crystal & symmetry & method & result \\
\hline
Al(OH)2I·2H2O & C2/c & r2SCAN + SOC & SOC-induced valence-band spin splitting 0.00 meV; valence-band spin-splitting coefficient α 0.00 eV Å; SOC-induced conduction-band spin splitting 0.00 meV; CB spin-splitting coefficient α 0.00 eV Å \\
Mg2TaN3 & C2/m & r2SCAN + SOC & SOC-induced valence-band spin splitting 0.00 meV; valence-band spin-splitting coefficient α 0.00 eV Å; SOC-induced conduction-band spin splitting 0.00 meV; CB spin-splitting coefficient α 0.00 eV Å \\
Rb$_{2}$NiF$_{6}$ & Fm-3m & r2SCAN + SOC & SOC-induced valence-band spin splitting 0.00 meV; valence-band spin-splitting coefficient α 0.00 eV Å; SOC-induced conduction-band spin splitting 0.00 meV; CB spin-splitting coefficient α 0.00 eV Å \\
RbNa$_{2}$VS$_{4}$ & I-42m & r2SCAN + SOC & SOC-induced valence-band spin splitting 0.00 meV; valence-band spin-splitting coefficient α 0.08 eV Å; SOC-induced conduction-band spin splitting 0.00 meV \\